Computed values

Task: estimate the DFT-PBEsol result for ZrNbN2 (space group Pmmn).
Answer: unit cell volume 88.95 Å³ and number of atoms in the cell 8